Computed values

r2SCAN+U run on Rb3NaPu2O9 (P-3m1, trigonal) finished: energy above the convex hull = 71 meV per atom, density ρ = 6.29 g cm⁻³
r2SCAN run on NiAl2Cr3S8 (R3m, rhombohedral) finished: energy above the convex hull = 0.0 meV per atom, crystal binding energy relative to isolated atoms = 4.35 eV atom⁻¹, density ρ = 3.59 g cm⁻³
r2SCAN+rVV10 run on YPSe2S2 (P-1, triclinic) finished: energy above the convex hull = 5 meV per atom, crystal binding energy relative to isolated atoms = 4.35 eV atom⁻¹, density ρ = 3.80 g cm⁻³
r2SCAN+rVV10 run on Rb2CdZn2Se4 (C2/m, monoclinic) finished: energy above the convex hull = 18 meV per atom, crystal binding energy relative to isolated atoms = 2.94 eV atom⁻¹, density ρ = 5.04 g cm⁻³
r2SCAN+rVV10 run on HfNb6Cl18 (R-3, rhombohedral) finished: energy above the convex hull = 0.0 meV per atom, crystal binding energy relative to isolated atoms = 4.57 eV atom⁻¹, density ρ = 3.73 g cm⁻³, formation energy E_f calculated with spin–orbit coupling (SOC) = -1.733 eV atom⁻¹
r2SCAN run on KSnO2 (P-1) finished: energy above the convex hull = 26 meV per atom, crystal binding energy relative to isolated atoms = 4.16 eV atom⁻¹, density ρ = 4.49 g cm⁻³, formation energy E_f calculated with spin–orbit coupling (SOC) = -1.706 eV atom⁻¹
r2SCAN run on elpasolite K2NaLuF6 finished: energy above the convex hull = 30 meV per atom, crystal binding energy relative to isolated atoms = 4.79 eV atom⁻¹, density ρ = 4.01 g cm⁻³
r2SCAN+rVV10 run on KBa2Br5 (Immm, orthorhombic) finished: energy above the convex hull = 112 meV per atom, crystal binding energy relative to isolated atoms = 3.90 eV atom⁻¹, density ρ = 3.87 g cm⁻³
r2SCAN run on NaSm3GeS7 (P6_3, hexagonal) (remark: 4f levels left out) finished: energy above the convex hull = 18 meV per atom, density ρ = 4.94 g cm⁻³; vs measured: density = 5.162 g/cm³ (hexagonal, single crystal, 100 K, calculated from X-ray cell)
r2SCAN run on Bi2ZnO4 (P4_2/mbc, tetragonal) finished: energy above the convex hull = 49 meV per atom, crystal binding energy relative to isolated atoms = 3.82 eV atom⁻¹, density ρ = 8.03 g cm⁻³, formation energy E_f calculated with spin–orbit coupling (SOC) = -1.230 eV atom⁻¹
r2SCAN run on KSrPO4 (Pnma, orthorhombic) finished: energy above the convex hull = 0.0 meV per atom, crystal binding energy relative to isolated atoms = 5.39 eV atom⁻¹, density ρ = 3.75 g cm⁻³
r2SCAN run on Cs2KPd3F12 (C2, monoclinic) finished: energy above the convex hull = 23 meV per atom, crystal binding energy relative to isolated atoms = 3.48 eV atom⁻¹, density ρ = 4.52 g cm⁻³